TiCu2Ag2S4 (No. 121), carriers: both | PBEsol, with the gap widened to HSE06's | optical dielectric constant ε∞ with the gap opened to match HSE06: 7.4 | static dielectric constant with the band gap corrected to the HSE06 value: 13.7
MgGe3O6 (No. 149), temperature: 300, mass of: Mg, mass: 112.0 | Boltzmann equation in r2SCAN, with Mg's mass set to 112 | off-diagonal share of the phonon thermal conductivity at 300 K from r2SCAN Boltzmann transport with one atomic species assigned a different mass: 0.64 % | Γ_4ph/Γ_total of heat-carrying phonons at 300 K (r2SCAN, BTE, mass of one element changed): 2.7 % | phonon mean free path at 50% cumulative lattice thermal conductivity at 300 K (BTE, r2SCAN, one element's mass changed): 227.5 nm | r2SCAN phonon thermal conductivity in the a direction at 300 K from Boltzmann transport theory with one element's mass artificially altered: 27.62 W m⁻¹ K⁻¹ | phonon thermal conductivity along the b axis at T = 300 K from r²SCAN Boltzmann transport calculations with the mass of one atomic species modified: 27.62 W m⁻¹ K⁻¹ | r²SCAN Boltzmann transport lattice thermal conductivity κ_lat along c at 300 K with an artificial mass for one element: 17.70 W m⁻¹ K⁻¹
barium fluorogermanate (BaGeF6) (No. 166), electrons as charge carriers | HSE06 + SOC | Seebeck coefficient S at T = 300 K and doping concentration 1e+18 cm⁻³: -421 μV/K | Seebeck coefficient S at T = 300 K and doping concentration 1e+19 cm⁻³: -229 μV/K | Seebeck coefficient S at T = 300 K and doping concentration 1e+20 cm⁻³: -78 μV/K
KEu(SO4)2·H2O (No. 14) | r2SCAN | formation enthalpy: -1.91 eV atom⁻¹
monoclinic InPO4·2H2O, (010) facet, terminated by H (out of OH2), with a half layer of O, OH (out of OH2) and PO beneath, from the bulk band edges | r2SCAN | VBM depth below vacuum: 7.82 eV
Fm-3m Ag(100) on F-43m ZnTe(100) | r2SCAN+rVV10 (remark: this method failed a lab check: work of separation) | ideal work of separation (W_sep): 0.915 J/m²
molybdenite (molybdenum(IV) sulfide) (No. 194) | HSE06 + SOC | intrinsic carrier concentration at 900 K: 2.1e+16 cm^-3
GaPt6Pd2 (No. 136) | r2SCAN | main component Vzz of the EFG tensor at Pd: -1.40 ×10²¹ V/m² | abs(CQ) for Pd: 22.3 MHz | highest pure quadrupole resonance frequency of palladium: 6.43 MHz | main component Vzz of the EFG tensor at Ga: 0.54 ×10²¹ V/m² | asymmetry parameter of the electric field gradient at Ga: 0.44
In4Au2Ca3 (No. 12) | r2SCAN | interband part of Im ε(ω) at a photon energy of 3 eV: 9.8 | interband part of Im ε(ω) at a photon energy of 5 eV: 5.0
Mg4Se3Te (No. 8), -0.5% uniaxial strain along [010] | PBEsol | lowest optical phonon frequency at Γ (imaginary shown as negative): 43.80 1/cm | ⟨ε∞⟩: 5.006 | polarization-averaged long-wavelength refractive index: 2.237
AuPt3Ni2 (No. 123) | r2SCAN | reflectivity at 450 nm: 64 % | reflectivity at 550 nm: 67 % | reflectivity at 633 nm: 69 % | reflectivity at 650 nm: 69 %
GaCuTi6 (No. 187) | r2SCAN | density: 5.46 g/cm3 | formation energy with respect to competing phases: 60 meV/atom | cohesive energy: 4.51 eV atom⁻¹ | electronic DOS g(EF): 0.72 per eV per atom
YBa2F7 (No. 14) | r2SCAN | √⟨u²⟩ per Cartesian component for Ba at 298 K: 0.092 Å | √⟨u²⟩ per Cartesian component for Y at 298 K: 0.084 Å | √⟨u²⟩ per Cartesian component for F at 298 K: 0.124 Å
Rh2As2TeSe (P21) | r2SCAN | formation enthalpy: -0.59 eV atom⁻¹
AlRh2Nb, (110) thin film, about 8 Å thick, with Sn for the outermost Al | PBEsol | DOS within ~0.2 eV of EF: 0.737 states/eV per atom
Rb2UO2Cl4·2H2O (P-1), (1-10) surface, ending in O over H | r2SCAN | E_surf: 0.15 J/m²
Er2BaTe4 (No. 62) | r2SCAN+rVV10 | average Bader charge of Ba: 1.41 e | average Bader charge of Er: 1.80 e | average Bader charge of Te: -1.25 e
La0.5Ca0.5VO3 (No. 62), random substitutional alloy | r2SCAN+U | formation enthalpy: -3.12 eV atom⁻¹
MnSrF6 (No. 148) | r2SCAN+U | main component Vzz of the EFG tensor at Sr: 0.182 ×10²¹ V/m² | asymmetry parameter of the electric field gradient at Sr: 0.00 | abs(CQ) for Sr: 1.35 MHz | highest pure quadrupole resonance frequency of strontium: 0.224 MHz | main component Vzz of the EFG tensor at Mn: -0.24 ×10²¹ V/m² | asymmetry parameter of the electric field gradient at Mn: 0.00
FrFe2Br8 (C2/m) | r2SCAN+U+rVV10 | main component Vzz of the EFG tensor at Fr: 10.8 ×10²¹ V/m² | asymmetry parameter of the electric field gradient at Fr: 0.14 | main component Vzz of the EFG tensor at Fe: 4.48 ×10²¹ V/m² | asymmetry parameter of the electric field gradient at Fe: 0.37
WCaSrBaO6 (No. 8), (010) facet | r2SCAN | surface χ (semilocal DFT): 2.44 eV | surface ionization potential (semilocal DFT): 5.98 eV
Sn2As2Te5 (No. 164), electrons as charge carriers | r2SCAN + SOC (remark: The undoped crystal's own electrons and holes change the coefficient by 10 μV/K or more up to 10¹⁹ per cm³ at 300 K, up to 10²⁰ at 600 K and up to 10²⁰ at 900 K, and the second set's often at heavier doping and lower temperature too. Those values, of which some even have their sign reversed, hang on the gap, and on giving electrons and holes the same relaxation time. r2SCAN usually makes a gap too narrow) | Seebeck coefficient S at T = 300 K and doping concentration 1e+18 cm⁻³: 105 μV/K | Seebeck coefficient S at T = 300 K and doping concentration 1e+19 cm⁻³: -113 μV/K | Seebeck coefficient S at T = 300 K and doping concentration 1e+20 cm⁻³: -110 μV/K
tetragonal yttrium oxide fluoride (No. 129), O 1s level, reference: IrO2, in space group 136 | r2SCAN | EB referred to the valence-band maximum (VBM): 527.55 eV | XPS chemical shift: -2.45 eV | initial-state core-level shift: -4.37 eV | final-state relaxation component of ΔBE: 1.92 eV
AgLaBaTe3 (No. 11) | r2SCAN+rVV10 | E_hull: 24 meV/atom | cohesive energy: 4.39 eV atom⁻¹ | density: 5.96 g/cm3 | formation energy with SOC: -1.531 eV atom⁻¹
Cs2NaGaP2 (Ibam) | r2SCAN+rVV10 | main component Vzz of the EFG tensor at Cs: -5.44 ×10²¹ V/m² | asymmetry parameter of the electric field gradient at Cs: 0.26 | abs(CQ) for Cs: 0.451 MHz | highest pure quadrupole resonance frequency of cesium: 0.096 MHz | main component Vzz of the EFG tensor at Na: 1.41 ×10²¹ V/m² | asymmetry parameter of the electric field gradient at Na: 0.36
ZnCa2SrN (No. 123) | r2SCAN+rVV10 | N_4d(EF) of Sr in states/(eV·Sr atom): 0.041 | N_3d(EF) of Ca in states/(eV·Ca atom): 0.054 | N_3d(EF) of Zn in states/(eV·Zn atom): 0.00 | N_2p(EF) of N in states/(eV·N atom): 0.020
Sr3Al2As4 (Pnnm) | r2SCAN+rVV10 | shortest Al–As bond length: 2.46 Å | shortest Sr–As bond length: 3.06 Å
ferric selenide (Fe2Se3) (No. 12) | HSE06 | calculated smallest direct band-gap energy Eg,dir: 0.33 eV
Sn2BaTe4 (No. 97) | r2SCAN+rVV10 | g(EF): 0.29 per eV per atom
CuAgCa2F8 (No. 2) | r2SCAN+U | main component Vzz of the EFG tensor at Ag: -13.5 ×10²¹ V/m² | asymmetry parameter of the electric field gradient at Ag: 0.42 | main component Vzz of the EFG tensor at Ca: 0.74 ×10²¹ V/m² | asymmetry parameter of the electric field gradient at Ca: 0.53 | abs(CQ) for Ca: 0.734 MHz | highest pure quadrupole resonance frequency of calcium: 0.153 MHz
Al3PdY4 (No. 123) | r2SCAN | average Bader charge of Y: 1.43 e | average Bader charge of Pd: -1.76 e | average Bader charge of Al: -1.33 e
Sn3Mg4Ca (No. 123) | r2SCAN | g(EF): 0.17 per eV per atom